Calculated properties

r2SCAN predicts that Ba4Y3AgAl4O15 (P63mc) has a cell volume per atom of 13.9 Å³ per atom.